Simulation summary

C3La2Mo2 (#12) was studied in r2SCAN, where its La 5d orbital occupancy per atom equals 2.1, its La 4f orbital occupancy per atom equals 0.2, its occupied La 4f band centre relative to EF equals -1.85 eV, its Mo 4d orbital occupancy per atom equals 4.9, its occupied Mo 4d band centre relative to EF equals -2.87 eV and its C 2p orbital occupancy per atom equals 3.1.
Within r2SCAN+rVV10, HoSe2Tl (#166) is found to have a Tl 6s orbital occupancy per atom of 1.9, a band center ε_6s − E_VBM of occupied Tl states of -5.03 eV, a Tl 6p orbital occupancy per atom of 0.9, a Ho 5d orbital occupancy per atom of 1.8, a Se 4p orbital occupancy per atom of 4.6 and a band center ε_4p − E_VBM of occupied Se states of -2.76 eV.
Holes in Cu4HfTe4 (I-42m) was studied in r2SCAN + SOC (remark: The undoped crystal's own electrons and holes change the coefficient by 10 μV/K or more up to 10¹⁸ per cm³ at 900 K, and the second set's often at heavier doping and lower temperature too. Those values hang on the gap, and on giving electrons and holes the same relaxation time. r2SCAN usually makes a gap too narrow. HSE06 gives these bands a gap of 1.88 eV), where its thermopower at 900 K for a doping level of 1e+18 cm⁻³ equals 718 uV/K, its thermopower at 900 K for a doping level of 1e+19 cm⁻³ equals 531 uV/K, its thermopower at 900 K for a doping level of 1e+20 cm⁻³ equals 338 uV/K and its thermopower at 900 K for a doping level of 1e+21 cm⁻³ equals 167 uV/K.
Within HSE06, pyrochlore Dy2O7Tc2 (remark: 4f levels left out) is found to have a theoretical Eg^dir of 2.90 eV.
Within r2SCAN, AsBiSc4Se2 (#10) is found to have a (ρλ)_max (worst transport axis) of 26.9 ×10⁻¹⁶ Ω m².
TlCeGeS4 (P-1) was studied in r2SCAN+rVV10, where its cohesive energy Ec equals 4.48 eV atom⁻¹, its D_calc equals 5.04 g/cm³ and its ΔEf with SOC equals -1.163 eV atom⁻¹.
the (010) Cu2F6La surface (#12) (slab thickness = 8.1 Å) was studied in HSE06, where its net magnetic moment μ equals 0.11 μ_B/atom.
Within r2SCAN+rVV10, CH3NH3F (#160) is found to have an electron eff. mass (ab plane) of 0.65 m0 and an electron mass parallel to the c-axis of 6.7 m0.
Within PBEsol, Al2C2Ca (#164) is found to have an atomic volume of 12.9 Å3/atom.
Within r2SCAN, Ti2MoRh (P4/mmm) is found to have a R(450 nm) of 52 %, a R(550 nm) of 58 %, a R(633 nm) of 63 % and a R(650 nm) of 64 %.
Bi2TiY6 (#189) was studied in r2SCAN+rVV10, where its bulk modulus B0 equals 56 GPa.
Li at the Zn position (LiZn) in pyroxene CaGe2O6Zn was studied in r2SCAN with HSE06 band edges (remark: further charges may be stable), where its N_unpaired (q = 0) equals 1 and its N_unpaired (q = -1) equals 0.00.